{"formula": "Ba1 Cu1 F1 Se1", "sg": "P4/nmm, No. 129", "xc": "HSE06", "unit cell volume (Z = 2) [Å³]": 165.4}
{"formula": "kesterite Cu2ZnSnS4", "xc": "PBE+D3", "unit cell volume (Z = 2) [Å³]": 316.9}